First-principles data

In the lab, LiF (Fm-3m) shows a formation enthalpy of -144.7 kcal/mol (298 K). Calculations on griceite (lithium fluoride) with BEEF-vdW yield an energy of formation of -3.07 eV per atom.
With r²SCAN+rVV10, we obtain for triclinic C$_{24}$H$_{24}$N$_{10}$O$_2$Pd (P-1) an energy above hull of 188 meV/atom, a cohesive energy of 5.00 eV/atom and a density of 1.73 g/cm³.
Calculations on trigonal Mg$_{12}$Ba$_2$Si$_7$ (P-3) with r2SCAN meta-GGA yield an electron mass (in the ab plane) of 0.62 m_e and an electron mass (along c) of 0.40 m_e.
With HSE06 with spin–orbit coupling, we obtain for electrons in AlSnSe (R-3m) a Seebeck coefficient at 300 K (doping 1e+21 per cm³) of -37 μV/K.
With DFT (PBEsol), we obtain for a (100) film of YRh2Ga2 (about 8 Å thick (on the ordered crystal's own axes)) a work function of 4.05 eV.
With r2SCAN meta-GGA, we obtain for tetragonal In$_2$Zn$_2$Sr (I4/mmm) a plasma frequency of 6.13 eV, a rms Fermi velocity of 9.64 ×10⁵ m/s, a resistivity times mean free path of 12.9 ×10⁻¹⁶ Ω m², a lowest plasma frequency of 5.64 eV, a highest plasma frequency of 6.36 eV and a resistivity times mean free path along best axis of 12.1 ×10⁻¹⁶ Ω m².
With r2SCAN meta-GGA, we obtain for rhombohedral Ru$_3$ZrBa$_4$O$_{12}$ (R-3m) a rms displacement at 298 K (Ba, c) of 0.102 Å, a rms displacement at 298 K (Ba, perpendicular to c) of 0.088 Å, a rms displacement at 298 K (Zr, c) of 0.060 Å, a rms displacement at 298 K (Zr, perpendicular to c) of 0.065 Å, a rms displacement at 298 K (Ru, c) of 0.057 Å and a rms displacement at 298 K (Ru, perpendicular to c) of 0.065 Å.
With HSE06 hybrid DFT, we obtain for orthorhombic InAgPdNi (Pmmm) a lowest optical phonon at the zone centre (negative if imaginary) of 91.38 cm⁻¹.
Calculations on rhombohedral RhRbSeS (R3m) with HSE06 hybrid DFT yield a computed least direct gap of 2.12 eV and a computed band gap with spin-orbit coupling of 1.94 eV.
With HSE06 with spin–orbit coupling, we obtain for orthorhombic Au$_2$BaSiS$_4$ (I222) a undoped Seebeck coefficient with scattering by density of states (900 K) of -406 μV/K.
Calculations on orthorhombic AlIrSi (Aea2) (temperature: 300, carriers: holes, doping: 19) with r2SCAN meta-GGA yield a polar phonon's effective energy of 42 meV and a longitudinal modulus, as AMSET was given it of 343 GPa.
With r²SCAN+rVV10 shifted to the HSE06 gap, we obtain for trigonal Eu$_8$C$_4$N$_7$I$_9$ (P3m1) a computed onset above band gap of 0.03 eV, an onset of direct absorption at 10 per μm of 2.88 eV, a direct absorption at 589 nm of 0.00 per μm and an efficiency of an ideal solar cell 0.5 μm thick by direct absorption of 9.7 %.